DFT results

C16H19ClFN (No. 2) by r²SCAN+rVV10 -> magnitude of e²qQ/h at the Cl site 5.80 MHz, frequency of the uppermost Cl NQR line 2.92 MHz, electric field gradient (EFG) V_zz at fluorine nuclei 28.3 ×10²¹ V/m², F quadrupolar asymmetry parameter η_Q 0.01
ordered Mg0.5Zn0.5Se0.5S0.5 (No. 156), at T = 300 K by r2SCAN -> ω at 50% κ_ph accumulation 52 cm-1, ω at 90% κ_ph accumulation 95 cm-1
MnFe6P4 (P-6m2) by r2SCAN -> distance between the nearest iron and phosphorus atoms 2.20 Å, distance between the nearest manganese and phosphorus atoms 2.61 Å
In5KI6 (No. 12) by r²SCAN+rVV10 -> formation energy relative to the convex hull 56 meV atom⁻¹, E_coh 2.57 eV/atom, density 4.61 g/cc, formation energy per atom including spin-orbit coupling -0.644 eV/atom
ZnTm2BaO5 (No. 62), at T = 600 K by r2SCAN -> size of cubic forces relative to harmonic forces in per cent for classical thermal motion 20, percentage contribution of four-phonon processes to the scattering of heat-carrying phonons 10, percentage of lattice thermal conductivity from wave-like tunnelling 28
ordered Mg0.5Cd0.5Se (No. 160), cadmium on the selenium site, Wyckoff position 3a (0, 0, 0.88) by DD-RSH-CAM (remark: further charges may be stable) -> E(4+/3+) - E_VBM 0.38 eV, E_CBM - E(4+/3+) 2.64 eV, E(3+/2+) - E_VBM 0.48 eV, E_CBM - E(3+/2+) 2.54 eV, E(2+/0) - E_VBM 2.12 eV, E_CBM - E(2+/0) 0.90 eV
a-(SiO2)0.625(Al2O3)0.25(GeO2)0.125 by r²SCAN+rVV10 (remark: a learned potential made the glass) -> density 2.74 g/cc
Al2Au2AgCa (No. 164) by r2SCAN -> density of states at the Fermi level with spin-orbit coupling 0.34 per eV per atom